1. Ir₈MgLa₃ in R3m: r2SCAN DOS(E_F) (with SOC) 0.79 per eV per atom, binding energy per atom relative to free atoms (SOC included) 6.00 eV per atom